Calculated properties

Compound & Space group & System & Method & Remark & Result \\
\hline
TiTaSi$_{2}$Sb$_{2}$ & P4mm & - & r2SCAN & - & L* (CIELAB colour) 77; CIE 1976 a* coordinate -3; b* value -2; CIELAB chroma C* 4 \\
crystalline Hf$_{3}$VC$_{4}$/amorphous Al$_{2}$O$_{3}$ interface, interfacial oxygen 7 nm⁻² & - & - & r2SCAN & a learned potential made the glass; this method failed its lab check & effective work function 3.865 eV \\
CsAgUS$_{3}$ & Cmcm & - & r2SCAN+rVV10 & - & total magnetic moment per atom 0.3 Bohr magnetons per atom \\
Ba$_{2}$GeS$_{4}$ & Ama2 & - & r2SCAN+rVV10 & - & conduction-band density-of-states effective mass 0.64 mₑ; electron effective density of states (Nc) at 300 K 1.3e+19 cm⁻³; energy of the next conduction band above the lowest one 0.34 eV; effective mass of holes 1.6 mₑ; hole density-of-states effective mass 1.6 mₑ; valence band effective density of states N$_{v}$ at 300 K 5.3e+19 cm⁻³ \\
Zr$_{2}$Rh$_{2}$Ag & P4/mbm & - & PBEsol & - & VRH shear modulus G 53.31 GPa; Young's modulus (Voigt–Reuss–Hill average) 143.8 GPa; c$_{11}$ 213.8 GPa; c$_{12}$ 137.0 GPa; c$_{13}$ 125.9 GPa; c$_{33}$ 227.2 GPa \\
FeAu$_{2}$RhO$_{4}$ & R-3m & - & r2SCAN+U & - & shear modulus G 51 GPa; E 139 GPa \\
ScSiSe3 & R-3 & temperature: 300, bands: hse06, carriers: electrons, doping: 19 & AMSET without the carriers' screening of phonons (r2SCAN's bands fitted to HSE06's, with spin-orbit coupling) & - & Seebeck coefficient calculated with AMSET at 300 K and an electron concentration of 10¹⁹ cm⁻³ -397 μV K⁻¹; peak n-type thermoelectric power factor S²σ at 300 K from AMSET 11.0 μW/(cm K²); AMSET power factor at 300 K and optimal electron doping along the most favourable axis 16.4 μW/(cm K²); ratio of the maximum n-type power factor along the best axis to the worst-axis power factor at the same carrier concentration (AMSET, 300 K) 325.3; ZT at optimal n-type doping (T = 300 K, assumed κ$_{L}$) 0.29 \\
Li2CoSiO4 & Pna21 & - & r2SCAN+U and HSE06 & signs depend on the cell's orientation & piezoelectric constant d15 6.2 pC/N; piezoelectric constant d24 5.2 pC/N; piezoelectric constant d31 3.2 pC/N; piezoelectric constant d32 4.1 pC/N; piezoelectric constant d33 -8.2 pC/N \\
CaAuScSe3 & P21/m & - & HSE06 + spin-orbit coupling & - & undoped Seebeck coefficient along the third-best conducting direction at 300 K -123 μV K⁻¹; undoped Seebeck coefficient along the third-best conducting direction at 600 K -123 μV K⁻¹; undoped Seebeck coefficient along the third-best conducting direction at 900 K -116 μV K⁻¹ \\
Ti$_{2}$Ta$_{4}$Nb & P-1 & - & r2SCAN & - & bulk modulus K 168 GPa \\
Nb$_{2}$MoNi & Fm-3m & in the unit cell of Nb$_{2}$MoRu & PBEsol & - & density of states within about 0.2 eV of the Fermi energy 1.201 states/eV per atom; average Fermi velocity 3.202 10⁵ m/s; VRH shear modulus G 56.07 GPa; Young's modulus (Voigt–Reuss–Hill average) 153.0 GPa; c$_{11}$ 239.8 GPa; c$_{12}$ 161.5 GPa \\
HfZrSi & Ima2 & - & r2SCAN & - & DOS at E$_{F}$ with SOC 0.42 per eV per atom; spin-orbit-corrected cohesive energy E$_{coh}$ 6.22 eV/atom \\
NaLiTiS$_{3}$ & P2$_{1}$/m & - & r2SCAN & - & ΔE$_{hull}$ 17 meV atom⁻¹; atomization energy per atom 4.21 eV/atom; crystal density 2.62 g/cc \\
Rh$_{3}$PtGa$_{2}$ & P2/m & - & r2SCAN & - & first-neighbor distance r(Rh–Ga) 2.54 Å; first-neighbor distance r(Pt–Ga) 2.63 Å \\
Na$_{3}$Sn & I4/mmm & - & r2SCAN & - & crystal density 2.82 g/cc; formation energy with respect to competing phases 36 meV atom⁻¹; atomization energy per atom 1.81 eV/atom; density of states at the Fermi level 0.33 per eV per atom \\
BaAlSn & Pnma & - & r2SCAN & - & L* (CIELAB colour) 73; CIE 1976 a* coordinate -2; b* value -2; CIELAB chroma C* 3 \\